Computed values

According to r2SCAN+rVV10, Sr₃As₂ (strontium arsenide) (Pnma, orthorhombic) has an isochoric heat capacity C_V at T = 50 K of 57.0 J/(mol K), an isochoric heat capacity C_V at T = 100 K of 99.0 J/(mol K), an isochoric heat capacity C_V at T = 200 K of 117.5 J/(mol K), an isochoric heat capacity C_V at T = 298 K of 121.5 J/(mol K), an isochoric heat capacity C_V at T = 600 K of 124.0 J/(mol K) and an isochoric heat capacity C_V at T = 1000 K of 124.5 J/(mol K).
At the DFT-r2SCAN level, CaTi4O9 (P4/n) shows an isochoric heat capacity C_V at T = 50 K of 28 J/(mol K), an isochoric heat capacity C_V at T = 100 K of 97 J/(mol K), an isochoric heat capacity C_V at T = 200 K of 200 J/(mol K), an isochoric heat capacity C_V at T = 298 K of 256 J/(mol K), an isochoric heat capacity C_V at T = 600 K of 318 J/(mol K) and an isochoric heat capacity C_V at T = 1000 K of 337 J/(mol K).
According to PBEsol+DMFT, NbTa₂HfC₃ (R3m, rhombohedral) has a Sommerfeld coefficient of 13.979 mJ/(mol K²).
At the DFT-r2SCAN level, Al₁₀Os₂Lu (Cmcm, orthorhombic) shows an energy above hull (E_hull) of 0.0 meV per atom, a cohesive energy E_c of 4.83 eV atom⁻¹, a DOS(E_F) of 0.26 per eV per atom, a band-structure Sommerfeld coefficient γ_band of 8.1 mJ/(mol K²), a crystal density of 6.59 g/cm^3 and a formation energy with SOC of -0.477 eV atom⁻¹.
At the a learned potential, harmonic, at constant volume, without any electrons' part, on a structure that the potential relaxed and DFT didn't level, Ba₁₀O₂₆P₆ (P-3, trigonal) shows a MLIP harmonic C_V(298 K) of 756 J/(mol K).
According to DFT-r2SCAN, CaAgRb₂F₆ (P4/mmm, tetragonal) has an energy above hull (E_hull) of 16 meV per atom, a cohesive energy E_c of 4.05 eV atom⁻¹, a DOS(E_F) of 0.11 per eV per atom, a band-structure Sommerfeld coefficient γ_band of 2.6 mJ/(mol K²) and a crystal density of 4.19 g/cm^3.
According to PBEsol+DMFT, NiFe₂Nb₃ (I4/mmm, tetragonal) has a Sommerfeld coefficient of 43.344 mJ/(mol K²).
According to r2SCAN+rVV10, a-Te₀.₅₉Sb₀.₂₁Ge₀.₁Se₀.₁ (remark: a learned potential made the glass) has a vibrational entropy at 300 K of 5.88 k_B per atom and a ZPVE of 18.6 meV per atom.
According to r2SCAN+rVV10, harmonic, BaAgSb (P63/mmc) has an upper bound over lower bound of the lowest forbidden phonon frequency range (DFT-r2SCAN, 1 if there is none) of 1.07, a DFT-r2SCAN zero point energy of 17.0 meV per atom and a r2SCAN vibrational entropy at 298 K of 142.5 J/(mol K).
At the r2SCAN+rVV10 level, Co2AsTe2 (P63/mmc) shows an energy above hull (E_hull) of 43 meV per atom, a cohesive energy E_c of 3.78 eV atom⁻¹, a DOS(E_F) of 0.47 per eV per atom, a band-structure Sommerfeld coefficient γ_band of 5.55 mJ/(mol K²), a crystal density of 7.85 g/cm^3 and a formation energy with SOC of -0.165 eV atom⁻¹.
According to r2SCAN+U, VSiO₃ (C2/c, monoclinic) has an isochoric heat capacity C_V at T = 50 K of 5.5 J/(mol K), an isochoric heat capacity C_V at T = 100 K of 25.5 J/(mol K), an isochoric heat capacity C_V at T = 200 K of 60.5 J/(mol K), an isochoric heat capacity C_V at T = 298 K of 82.0 J/(mol K), an isochoric heat capacity C_V at T = 600 K of 109.0 J/(mol K) and an isochoric heat capacity C_V at T = 1000 K of 118.5 J/(mol K).
According to DFT-r2SCAN, Cu₄Ni₂Sr₃P₆ (Immm, orthorhombic) has an energy above hull (E_hull) of 41 meV per atom, a cohesive energy E_c of 4.08 eV atom⁻¹, a DOS(E_F) of 0.37 per eV per atom, a band-structure Sommerfeld coefficient γ_band of 13.1 mJ/(mol K²) and a crystal density of 5.42 g/cm^3.
At the DFT-r2SCAN level, Pt₃La₂Ge₄Si (P-4m2, tetragonal) shows an energy above hull (E_hull) of 74 meV per atom, a cohesive energy E_c of 5.40 eV atom⁻¹, a DOS(E_F) of 0.35 per eV per atom, a band-structure Sommerfeld coefficient γ_band of 8.3 mJ/(mol K²), a crystal density of 10.06 g/cm^3 and a formation energy with SOC of -0.881 eV atom⁻¹.
At the DFT-r2SCAN level, LaRu2Zn2C (P4/mmm) shows an energy above hull (E_hull) of 0.0 meV per atom, a cohesive energy E_c of 4.84 eV atom⁻¹, a DOS(E_F) of 0.46 per eV per atom, a band-structure Sommerfeld coefficient γ_band of 6.54 mJ/(mol K²) and a crystal density of 8.47 g/cm^3.
At the DFT-r2SCAN level, SnCaF₆ (R-3, rhombohedral) shows a 50 K vibrational entropy of 27.2 J/(mol K), a 100 K vibrational entropy of 73.6 J/(mol K), a 200 K vibrational entropy of 156.0 J/(mol K), a 298 K vibrational entropy of 218.4 J/(mol K), a 600 K vibrational entropy of 344.8 J/(mol K) and a 1000 K vibrational entropy of 443.2 J/(mol K).
At the DFT-r2SCAN level, AlAuPdMn (F-43m, cubic) shows an energy above hull (E_hull) of 87 meV per atom, a cohesive energy E_c of 4.13 eV atom⁻¹, a DOS(E_F) of 0.36 per eV per atom, a band-structure Sommerfeld coefficient γ_band of 3.40 mJ/(mol K²), a crystal density of 10.45 g/cm^3 and a formation energy with SOC of -0.561 eV atom⁻¹.
At the DFT-r2SCAN level, Pt2AgAu (C2/m) shows an energy above hull (E_hull) of 28 meV per atom, a cohesive energy E_c of 4.43 eV atom⁻¹, a DOS(E_F) of 0.44 per eV per atom, a band-structure Sommerfeld coefficient γ_band of 4.12 mJ/(mol K²), a crystal density of 17.66 g/cm^3 and a formation energy with SOC of -0.012 eV atom⁻¹.
According to DFT-r2SCAN, GeV₄Se₄S₄ (F-43m, cubic) has an isochoric heat capacity C_V at T = 50 K of 64 J/(mol K), an isochoric heat capacity C_V at T = 100 K of 168 J/(mol K), an isochoric heat capacity C_V at T = 200 K of 263 J/(mol K), an isochoric heat capacity C_V at T = 298 K of 292 J/(mol K), an isochoric heat capacity C_V at T = 600 K of 316 J/(mol K) and an isochoric heat capacity C_V at T = 1000 K of 321 J/(mol K).
According to r2SCAN+rVV10, ordered Mg₀.₅Cd₀.₅Te (R3m, rhombohedral) has a 50 K vibrational entropy of 17.6 J/(mol K), a 100 K vibrational entropy of 38.0 J/(mol K), a 200 K vibrational entropy of 66.8 J/(mol K), a 298 K vibrational entropy of 85.4 J/(mol K), a 600 K vibrational entropy of 119.6 J/(mol K) and a 1000 K vibrational entropy of 144.8 J/(mol K).
According to DFT-r2SCAN, AuPd₂Mo (R3m, rhombohedral) has an energy above hull (E_hull) of 39 meV per atom, a cohesive energy E_c of 4.36 eV atom⁻¹, a DOS(E_F) of 0.79 per eV per atom, a band-structure Sommerfeld coefficient γ_band of 7.44 mJ/(mol K²), a crystal density of 13.39 g/cm^3 and a formation energy with SOC of -0.048 eV atom⁻¹.
At the DFT-PBEsol level, ZrSc₃O (Pm-3m, cubic) shows a minimum optical phonon frequency ω_min at the Γ point (imaginary modes negative) of 159.8 cm-1, a direction-averaged CLTE at 300 K of 10.52 ppm/K, a Grüneisen constant γ at 300 K of 1.380, a C_p(300 K) of 120.05 J/(mol K) and a S(298.15 K) of 149.00 J/(mol K).
At the DFT-r2SCAN level, Al₃AuLa₂ (P6₃/mmc, hexagonal) shows an energy above hull (E_hull) of 38 meV per atom, a cohesive energy E_c of 4.32 eV atom⁻¹, a DOS(E_F) of 0.42 per eV per atom, a band-structure Sommerfeld coefficient γ_band of 6.00 mJ/(mol K²), a crystal density of 7.02 g/cm^3 and a formation energy with SOC of -0.654 eV atom⁻¹.
According to DFT-r2SCAN, Sn₂Hf₆As (P-62m, hexagonal) has an energy above hull (E_hull) of 0.0 meV per atom, a cohesive energy E_c of 5.86 eV atom⁻¹, a DOS(E_F) of 0.30 per eV per atom, a band-structure Sommerfeld coefficient γ_band of 6.48 mJ/(mol K²), a crystal density of 12.17 g/cm^3 and a formation energy with SOC of -0.581 eV atom⁻¹.
According to r2SCAN+U, PdMnY₂O₆ (P2₁/c, monoclinic) has an isochoric heat capacity C_V at T = 50 K of 27 J/(mol K), an isochoric heat capacity C_V at T = 100 K of 79 J/(mol K), an isochoric heat capacity C_V at T = 200 K of 159 J/(mol K), an isochoric heat capacity C_V at T = 298 K of 198 J/(mol K), an isochoric heat capacity C_V at T = 600 K of 235 J/(mol K) and an isochoric heat capacity C_V at T = 1000 K of 244 J/(mol K).